Calculated properties

When Ba3S2Te in P-3m1 is calculated with PBEsol, the calculated minimum vertical band gap is 1.692 eV.

We ran GW (G₀W₀@HSE06) on chalcopyrite CdGeAs2 in I-42d (at 2 GPa) and found that its calculated minimum vertical band gap is 0.833 eV. Experimentally, CdGeAs2 (I-42d) at ambient pressure has a band gap of 0.53 eV (0 K).

When ZnSiAsP in I212121 is calculated with SOGGA, the calculated minimum vertical band gap is 1.058 eV.

We ran evGW0@r²SCAN on B2PAs in Cm and found that its calculated minimum vertical band gap is 2.124 eV.